At the r2SCAN+rVV10 with HSE06 band edges level, Te-site N (N_Te) in BiTeI (space group No. 11) (remark: further charges may be stable) shows a (0/−) charge transition level above the VBM of 0.07 eV and a (0/−) charge transition level below the CBM of 1.66 eV. At the DFT (r2SCAN) level, Pu3SrBa4O12 (space group No. 229) shows a magnetisation μ_0M of 0.34 T and a spin polarization P at the Fermi energy of 100 %.